First-principles data

With DFT-PBEsol, we obtain for O3PbSn in R-3, rhombohedral (at 6 GPa) a lowest optical phonon at the zone centre (negative if imaginary) of 88.68 cm⁻¹, a mean electronic relative permittivity of 5.584, a long-wavelength refractive index (mean over directions) of 2.363 and a birefringence (extraordinary less ordinary index) of 0.001. With PET-MAD-S 1.6 (machine-learned potential), we obtain for LiCuP2 in C2/m a lowest optical phonon at the zone centre (negative if imaginary) of 102.1 cm⁻¹. With DFT (r2SCAN), we obtain for cubic HgTe in F-43m, cubic (biaxially strained by -4.5% in the (001) plane, cell otherwise fixed) a lowest optical phonon at the zone centre (negative if imaginary) of 122.2 cm⁻¹. With rev-vdW-DF2, we obtain for GaBP2 in R3m a lowest optical phonon at the zone centre (negative if imaginary) of 125.2 cm⁻¹. With DFT-PBEsol, we obtain for CaCu2 in Imma, orthorhombic a lowest optical phonon at the zone centre (negative if imaginary) of 100.9 cm⁻¹, an electron-phonon coupling constant λ of 0.186 and an electrons' mean free path at 300 K of 16.95 nm. With DFT-PBEsol, we obtain for Hf2W3 in R-3m, rhombohedral a lowest optical phonon at the zone centre (negative if imaginary) of 124.4 cm⁻¹. Calculations on P4SbY5 in R-3m, rhombohedral with PET-OMat-S (machine-learned potential) yield a lowest optical phonon at the zone centre (negative if imaginary) of 67.30 cm⁻¹. Calculations on TiNbGe in P-62m with DFT-PBEsol yield a lowest optical phonon at the zone centre (negative if imaginary) of 122.2 cm⁻¹. Calculations on Al7AsN2P4 in R3m, rhombohedral (at the lattice parameters of Ga7N2P4As) with DFT-PBEsol yield a lowest optical phonon at the zone centre (negative if imaginary) of 48.92 cm⁻¹. With DFT-PBEsol, we obtain for Ag6In3Nb2Ta in Cmmm, orthorhombic a lowest optical phonon at the zone centre (negative if imaginary) of 61.60 cm⁻¹. Calculations on CrNb6 in C2/m, monoclinic (+1% uniaxial deformation along [100]) with DFT (r2SCAN) yield a lowest optical phonon at the zone centre (negative if imaginary) of 90.16 cm⁻¹. Calculations on hexagonal NW in P-6m2, hexagonal with hybrid DFT (HSE06) yield a lowest optical phonon at the zone centre (negative if imaginary) of 488.5 cm⁻¹. With DFT (LDA), we obtain for AlBaMgSn2 in I-4m2, tetragonal (sheared by +2.25% between the [001] and [100] axes) a lowest optical phonon at the zone centre (negative if imaginary) of 46.14 cm⁻¹. Calculations on Zn3Al in Cmmm with optPBE-vdW yield a lowest optical phonon at the zone centre (negative if imaginary) of 69.36 cm⁻¹. With r2SCAN+D3(BJ), we obtain for Ba2P2O7 in C2/m a lowest optical phonon at the zone centre (negative if imaginary) of -67.86 cm⁻¹, a mean electronic relative permittivity of 2.662 and a long-wavelength refractive index (mean over directions) of 1.631. Calculations on Al3Ti4 in P6/mmm, hexagonal (sheared by +1.5% between the [1-100] and [0001] axes) with MACE-MPA-0 (machine-learned potential) yield a lowest optical phonon at the zone centre (negative if imaginary) of 105.4 cm⁻¹. With DFT (LDA), we obtain for Cu3Mg in Pm-3m, cubic a lowest optical phonon at the zone centre (negative if imaginary) of 184.3 cm⁻¹. Calculations on O2Ru in P4_2/mnm, tetragonal with SevenNet-l3i5 (machine-learned potential) yield a lowest optical phonon at the zone centre (negative if imaginary) of 115.8 cm⁻¹. Calculations on BaRh3Zn2 in P6/mmm with hybrid DFT (HSE06) yield a lowest optical phonon at the zone centre (negative if imaginary) of 38.26 cm⁻¹. Calculations on N3YZr2 in I4/mmm, tetragonal (+0.5% (001) biaxial strain) with DFT-PBEsol yield a lowest optical phonon at the zone centre (negative if imaginary) of 176.9 cm⁻¹. With DFT (r2SCAN), we obtain for CdHgMgSe4Zn in Pm, monoclinic a lowest optical phonon at the zone centre (negative if imaginary) of 27.28 cm⁻¹. Calculations on WRh in Pmma (+1.2% biaxial strain in the (010) plane) with DFT-PBEsol yield a lowest optical phonon at the zone centre (negative if imaginary) of 81.93 cm⁻¹. With DFT (r2SCAN), we obtain for AlAs3In3P in P3m1, trigonal a lowest optical phonon at the zone centre (negative if imaginary) of 38.37 cm⁻¹, a mean lattice thermal conductivity at 300 K of 16.67 W/(m K), a lattice thermal conductivity across the c axis at 300 K of 18.40 W/(m K), a lattice thermal conductivity along the c axis at 300 K of 13.20 W/(m K) and a mean lattice thermal conductivity at 300 K with a single isotope of each element of 16.70 W/(m K). With PET-MAD-S 1.6 (machine-learned potential), we obtain for Cs2MgGeCl6 in Fm-3m a lowest optical phonon at the zone centre (negative if imaginary) of 52.58 cm⁻¹.